Simulation summary

LaIBr2 (Cmc21), -1% uniaxial strain along [100]
functional: HSE06+D3(BJ)
lowest zone-center optical phonon frequency (negative if imaginary): 50.95 cm⁻¹